{"compound": "AgI", "space_group": "F-43m", "method": "HSE06, on r²SCAN+rVV10's cells", "HSE06 gap's slope with pressure [meV per GPa]": -5.9}